According to r²SCAN+U, rhombohedral Ni5O8 [#166] (at 300 K) has a median speed of heat-carrying phonons along the lowest-κ direction of 2.6 km/s and a median lifetime of the phonons responsible for heat conduction along the hardest heat-flow direction of 39 ps.

According to r²SCAN+rVV10, hexagonal Te2Se [#186] (at 300 K) has a median v_g (heat carriers, highest-κ direction) of 1.3 km/s and a median lifetime of heat-carrying phonons along the direction of highest thermal conductivity of 9.6 ps.

According to DFT (r2SCAN), CaCr2Se4 [P2/m] (at 600 K) has a median speed of heat-carrying phonons along the lowest-κ direction of 1.3 km/s and a median lifetime of the phonons responsible for heat conduction along the hardest heat-flow direction of 3.6 ps.

At the r²SCAN+U level, MnP2O6 [C2/c] (at 600 K) shows a median speed of heat-carrying phonons along the lowest-κ direction of 2.1 km/s and a median lifetime of the phonons responsible for heat conduction along the hardest heat-flow direction of 2.6 ps.

At the DFT (r2SCAN) level, InBS2 [R-3m] (at 300 K) shows a median speed of heat-carrying phonons along the lowest-κ direction of 1.2 km/s and a median lifetime of the phonons responsible for heat conduction along the hardest heat-flow direction of 6.4 ps.

At the r²SCAN+rVV10 level, monoclinic CrPSe3S [#12] (at 600 K) shows a median speed of heat-carrying phonons along the lowest-κ direction of 1.3 km/s and a median lifetime of the phonons responsible for heat conduction along the hardest heat-flow direction of 20 ps.

At the DFT (r2SCAN) level, hexagonal BaGeSi3O9 [#188] (at 300 K) shows a median v_g (heat carriers, highest-κ direction) of 2.2 km/s and a median lifetime of heat-carrying phonons along the direction of highest thermal conductivity of 3.3 ps.

At the r²SCAN+rVV10 level, monoclinic Ta2PdSe2S4 [#12] (at 300 K) shows a median speed of heat-carrying phonons along the lowest-κ direction of 1.1 km/s and a median lifetime of the phonons responsible for heat conduction along the hardest heat-flow direction of 81 ps.

According to DFT (r2SCAN), orthorhombic CaCu2O3 [#59] (at 300 K) has a median v_g (heat carriers, highest-κ direction) of 2.2 km/s and a median lifetime of heat-carrying phonons along the direction of highest thermal conductivity of 3.8 ps.

According to r²SCAN+rVV10, orthorhombic SiAs2 (at 600 K) has a median v_g (heat carriers, highest-κ direction) of 2.0 km/s and a median lifetime of heat-carrying phonons along the direction of highest thermal conductivity of 15 ps.

According to DFT (r2SCAN), CaAu2(SO4)4 [C2/m] (at 600 K) has a median speed of heat-carrying phonons along the lowest-κ direction of 1.4 km/s and a median lifetime of the phonons responsible for heat conduction along the hardest heat-flow direction of 2.8 ps.

At the r²SCAN+rVV10 level, orthorhombic Ba2ScAlS5 [#36] (at 600 K) shows a median speed of heat-carrying phonons along the lowest-κ direction of 2.1 km/s and a median lifetime of the phonons responsible for heat conduction along the hardest heat-flow direction of 14 ps.

At the DFT (r2SCAN) level, orthorhombic Zn(OH)F [#62] (at 300 K) shows a median phonon group velocity (heat-carrying modes) of 2.6 km/s and a median lifetime of heat-carrying phonons of 5.0 ps.

At the r²SCAN+rVV10 level, Ge2SeS [P21/m] (at 300 K) shows a median speed of heat-carrying phonons along the lowest-κ direction of 1.3 km/s and a median lifetime of the phonons responsible for heat conduction along the hardest heat-flow direction of 33 ps.

At the r²SCAN+rVV10 level, rhombohedral Bi2Sb2S3 [#166] (at 300 K) shows a median speed of heat-carrying phonons along the lowest-κ direction of 0.91 km/s and a median lifetime of the phonons responsible for heat conduction along the hardest heat-flow direction of 43 ps.